[OFR2] CoB₂ (No. 194): unit cell volume (6 atoms) = 46.00 Å³
[MACE-MPA-0 (machine-learned potential)] Nb3GeO6 (P6322): unit-cell volume = 277.5 Å³, number of formula units Z = 2, volume per atom = 13.88 Å³